Formula, Symmetry, Case, Functional, Remark, Result
orthorhombic La2O5Ti, -, -, r2SCAN meta-GGA, -, percent a-axis strain at 1% volumetric strain 0.34; axial strain ε_b (%) at a volume strain of 1% 0.20; Δc/c (%) per 1% ΔV/V 0.46
a-La0.8Zr0.2O0.97N0.42/GaN stack, -, -, r2SCAN with hybrid band edges, a learned potential made the glass; this method failed a lab check: barrier for electrons, conduction band discontinuity (La0.8Zr0.2O0.97N0.42 relative to GaN) 1.11 eV
Br2Co2Te, "I-4m2, no. 119", -, HSE06 hybrid DFT, -, calculated energy gap 2.28 eV
AgGaSe4Zn2, "I-42m, no. 121", "Ag_i diffusion, ion charge: 1, path: the easiest that leads in all three directions", r2SCAN on a learned potential's paths, -, 3D migration barrier 0.45 eV
ordered In0.375Ga0.625P, "R3m, no. 160", -, r2SCAN meta-GGA, -, "softest optical mode frequency at q = 0 (negative if unstable) 34.43 cm⁻¹; κ_l,avg (300 K) 34.70 W/m-K; κ_lat ⊥ c at 300 K 39.86 W/m-K; c-axis component of the lattice thermal conductivity tensor at 300 K 24.36 W/m-K; average κ_L at 300 K (isotopically pure) 35.84 W/m-K"
Fr2I5MoO, "I4mm, no. 107", -, HSE06 hybrid DFT, not the ground state, atomic volume 45.5 Å³ per atom
CsF3LiNa, "I4mm, no. 107", -, HSE06+BSE, -, binding energy E_bind of the lowest momentum-direct exciton 1.681 eV; energy of the lowest optically active exciton 6.900 eV; RI at 589 nm (incl. excitons) 1.582
Ba2LuNpO6, "Fm-3m, no. 225", -, r2SCAN+U, -, calculated E_g^dir 1.76 eV; calculated E_gap with SO coupling 1.54 eV
Sc4SiTe3, "P2/c, no. 13", (011) face, r2SCAN+rVV10, -, E_surf 0.87 J/m2
PdAsS, P213, -, PBEsol+DMFT, -, highest long-lived on-site d-electron moment in the paramagnetic (PM) phase 0.040 Bohr magnetons; largest instantaneous d-shell moment m_inst 0.882 Bohr magnetons; quasiparticle mass renormalization 1.051
GeAsP, P21, at 300 K, r2SCAN+rVV10, -, intragranular κ_lat along the a axis (grain size 100 nm) 7.3 W/m-K; b-axis κ_ph within one 100 nm crystallite 8.3 W/m-K; grain-interior phonon thermal conductivity parallel to c at 100 nm grain size 1.4 W/m-K
P-3m1 MgO2H2(0001) on C2/c SnNb2O6(100), -, -, r2SCAN+rVV10, -, W_sep 0.196 J/m2; shortest distance across the interface 2.64 angstrom; interface dipole Δ -0.607 eV